crystal & space group & theory & result \\
\hline
ZrMn6Sn2Ge2As2 & P6/mmm & r²SCAN & crystallographic density D_x 7.32 g/cm^3; energy relative to the most stable decomposition products 163 meV/atom; cohesive energy E_c 3.68 eV per atom; density of states at the Fermi level 0.55 per eV per atom \\
Cu3TaTe2S2 & Cmm2 & r²SCAN & crystallographic density D_x 6.09 g/cm^3; energy relative to the most stable decomposition products 1 meV/atom; cohesive energy E_c 4.28 eV per atom \\
Ba3ZnON2 & P4/mmm & r²SCAN & crystallographic density D_x 5.60 g/cm^3; energy relative to the most stable decomposition products 9 meV/atom; cohesive energy E_c 4.07 eV per atom \\
Na2TlSbSe3 & P213 & r2SCAN+rVV10 & crystallographic density D_x 5.31 g/cm^3; energy relative to the most stable decomposition products -12 meV/atom; cohesive energy E_c 3.03 eV per atom \\
KAcS2 & P63/mmc & r2SCAN+rVV10 & crystallographic density D_x 4.44 g/cm^3; energy relative to the most stable decomposition products 14 meV/atom; cohesive energy E_c 4.91 eV per atom \\
Sr2TeI2 & R-3m & r2SCAN+rVV10 & crystallographic density D_x 4.42 g/cm^3; energy relative to the most stable decomposition products 9 meV/atom; cohesive energy E_c 3.83 eV per atom \\
Bi2CoFeO6 & P4mm & r2SCAN+U & crystallographic density D_x 7.90 g/cm^3; energy relative to the most stable decomposition products 30 meV/atom \\
CsPbInSe3 & Cmcm & GGA-PBE & crystallographic density D_x 5.22 g/cm^3; energy relative to the most stable decomposition products 41 meV/atom; cohesive energy E_c 3.09 eV per atom \\
CuZnS4 & P21/c & r²SCAN & crystallographic density D_x 4.23 g/cm^3; energy relative to the most stable decomposition products 92 meV/atom; cohesive energy E_c 3.20 eV per atom; density of states at the Fermi level 0.30 per eV per atom \\
La2CoFeO6 & C2/m & r2SCAN+U & crystallographic density D_x 6.82 g/cm^3 \\
CsTiBO4 & P63mc & r²SCAN & crystallographic density D_x 3.92 g/cm^3; energy relative to the most stable decomposition products 44 meV/atom; cohesive energy E_c 6.07 eV per atom \\
CsHf2Se6 & Immm & HSE & crystallographic density D_x 6.70 g/cm^3 \\
K3W2Mo2O12 & P4/mmm & r²SCAN & crystallographic density D_x 6.14 g/cm^3; energy relative to the most stable decomposition products 24 meV/atom; cohesive energy E_c 5.64 eV per atom; density of states at the Fermi level 0.19 per eV per atom \\
YMoSbO6 & Pca21 & GGA-PBEsol & crystallographic density D_x 5.54 g/cm^3 \\
Cd3AsAt3 & Amm2 & r²SCAN & crystallographic density D_x 6.24 g/cm^3; energy relative to the most stable decomposition products 8 meV/atom \\
Zr2NiP2 & P63/mmc & r²SCAN & crystallographic density D_x 6.27 g/cm^3; energy relative to the most stable decomposition products -46 meV/atom; cohesive energy E_c 5.98 eV per atom; density of states at the Fermi level 0.15 per eV per atom \\